DFT results

We ran r²SCAN on L10 MnPd and found that its highest magnetic moment on any atom is 4.12 Bohr magnetons, its saturation magnetic polarisation Js is 0.00 T, its magnitude of the spin polarisation of the Fermi-level density of states is 0.00 % and its energy gain of the FM state over the most stable alternative spin configuration is -162 meV per magnetic atom. As measured, MnPd (CuAuI type, P4/mmm) has an ordered moment of 4.4 μB (for Mn, 298 K, neutron diffraction).
We ran r²SCAN on MoO (No. 11) and found that its highest magnetic moment on any atom is 0.32 Bohr magnetons, its saturation magnetic polarisation Js is 0.00 T, its magnitude of the spin polarisation of the Fermi-level density of states is 0.00 % and its energy gain of the FM state over the most stable alternative spin configuration is -8 meV per magnetic atom.
When CaFe2O4-type NaV₂O₄ is calculated with r²SCAN+U, the highest magnetic moment on any atom is 1.46 Bohr magnetons, the saturation magnetic polarisation Js is 0.49 T and the energy gain of the FM state over the most stable alternative spin configuration is 16 meV per magnetic atom.
We ran r²SCAN on PbVO₃ (No. 99) and found that its highest magnetic moment on any atom is 0.69 Bohr magnetons, its saturation magnetic polarisation Js is 0.00 T and its energy gain of the FM state over the most stable alternative spin configuration is -19 meV per magnetic atom.
We ran r²SCAN on ZrRu2O5 (Pmn21) and found that its highest magnetic moment on any atom is 0.94 Bohr magnetons, its saturation magnetic polarisation Js is 0.00 T and its magnitude of the spin polarisation of the Fermi-level density of states is 0.00 %.
We ran r²SCAN on FeGa₂Al (No. 63) and found that its highest magnetic moment on any atom is 1.28 Bohr magnetons, its saturation magnetic polarisation Js is 0.20 T, its magnitude of the spin polarisation of the Fermi-level density of states is 16 % and its energy gain of the FM state over the most stable alternative spin configuration is 9.6 meV per magnetic atom.
We ran GGA-PBEsol on SrCoN (No. 57) (remark: the magnetic order is undecided) and found that its highest magnetic moment on any atom is 0.52 Bohr magnetons, its saturation magnetic polarisation Js is 0.00 T, its magnitude of the spin polarisation of the Fermi-level density of states is 0.00 % and its energy gain of the FM state over the most stable alternative spin configuration is -4 meV per magnetic atom.
We ran r²SCAN on monoclinic Gd₂MoO₆ (remark: the magnetic order is undecided) and found that its highest magnetic moment on any atom is 6.85 Bohr magnetons, its saturation magnetic polarisation Js is 0.00 T and its energy gain of the FM state over the most stable alternative spin configuration is -2 meV per magnetic atom.
When MnCo₈ (No. 139) is calculated with r²SCAN, the highest magnetic moment on any atom is 3.47 Bohr magnetons, the saturation magnetic polarisation Js is 2.09 T, the magnitude of the spin polarisation of the Fermi-level density of states is 52 % and the energy gain of the FM state over the most stable alternative spin configuration is 89 meV per magnetic atom.
When PaMn₂Al₂ (No. 139) is calculated with r²SCAN, the highest magnetic moment on any atom is 3.58 Bohr magnetons, the saturation magnetic polarisation Js is 0.00 T, the magnitude of the spin polarisation of the Fermi-level density of states is 0.00 % and the energy gain of the FM state over the most stable alternative spin configuration is -109 meV per magnetic atom.
When NiSc3O6 (R-3) is calculated with r²SCAN+U (remark: the magnetic order is undecided), the highest magnetic moment on any atom is 1.70 Bohr magnetons, the saturation magnetic polarisation Js is 0.10 T and the energy gain of the FM state over the most stable alternative spin configuration is 0.0 meV per magnetic atom.
When Sr₅Ga₂ (No. 15) is calculated with r²SCAN, the highest magnetic moment on any atom is 0.22 Bohr magnetons, the saturation magnetic polarisation Js is 0.00 T, the magnitude of the spin polarisation of the Fermi-level density of states is 94 % and the energy gain of the FM state over the most stable alternative spin configuration is 15 meV per magnetic atom.